{"compound": "Am2Bi", "space_group": "I4/mmm", "method": "r²SCAN+rVV10", "average net Bader charge per Am atom [e]": 0.78, "average net Bader charge per Bi atom [e]": -1.56}
{"compound": "InMn2Hf3", "space_group": "P4/mmm", "method": "r²SCAN", "C11 [GPa]": 272, "C12 [GPa]": 68.3, "C13 [GPa]": 101, "C33 [GPa]": 195, "C44 [GPa]": 68.6, "C66 [GPa]": 72.0}
{"compound": "Se0.64Si0.31Te0.05 glass", "method": "r²SCAN+rVV10", "remark": "a learned potential made the glass", "dens. [g cm⁻³]": 3.363, "Young's modulus [GPa]": 11.924, "⟨CN⟩": 2.630, "bond length (mean) [Å]": 2.312, "formation energy relative to the pure elements [eV per atom]": -0.362}
{"compound": "ordered Mg0.75Hg0.25Po", "space_group": "P-43m", "method": "r²SCAN+rVV10", "Hg 5d electron count per atom (filled states)": 10, "occupied Hg 5d band center relative to the valence band maximum [eV]": -6.41, "Po 6p electron count per atom (filled states)": 5.2, "occupied Po 6p band center relative to the valence band maximum [eV]": -1.63}
{"compound": "Ti4MnNiZnMgO12", "space_group": "P1", "method": "r²SCAN+U", "first-order pressure coefficient of the electronic gap [meV/GPa]": -18.9, "calculated volumetric deformation potential of the energy gap [eV]": 3.46, "calculated dE_g^dir/d ln V [eV]": 3.39, "logarithmic volume derivative of the magnetic moment": 0.06, "incompressibility K [GPa]": 183}
{"compound": "YCuSb2", "space_group": "P4/nmm", "method": "r²SCAN+rVV10", "bulk modulus B [GPa]": 79}
{"compound": "Pu2SrNaTe4", "space_group": "P2/m", "method": "r²SCAN+rVV10", "heat of formation [eV per atom]": -1.56}
{"compound": "MnIr3Ga2", "space_group": "Immm", "system": "(100) surface", "method": "r²SCAN", "surface energy γ [J/m²]": 1.89}
{"compound": "CsCdScO3", "space_group": "Cmcm", "method": "HSE", "calculated band gap Eg [eV]": 3.99}
{"compound": "SnCdRb2Cl6", "space_group": "R-3", "method": "r²SCAN+rVV10", "heat of formation [eV per atom]": -1.73}
{"compound": "ordered Mg0.5Hg0.5S", "space_group": "I-42d", "method": "MACE-MPA-0 (machine-learned potential)", "elastic modulus C44 [GPa]": 27.45, "Hill-averaged Poisson ratio": 0.345, "longitudinal sound velocity vl (polycrystalline) [km/s]": 3.968, "transverse sound velocity vt of the polycrystalline aggregate [km/s]": 1.931, "ΘD (elastic) [K]": 220.7}
{"compound": "GaCuBeSe3", "space_group": "Cm", "system": "Cm atomic arrangement with 57% mixed pairs", "method": "r²SCAN", "energy per atom referenced to the Cm-ordered phase with 71% unlike pairs [meV/atom]": 33.91}